Calculated properties

Compound; Symmetry; Theory; Remark; Result
C12H12F4O8Zn; P-1; r²SCAN+rVV10; -; hole effective mass at 3° from the a axis 13 m_0
Fd-3m MgCu2(110) on F-43m AlAs(110); -; r²SCAN+rVV10; this method failed a lab check: work of separation; separation work 1.70 J/m^2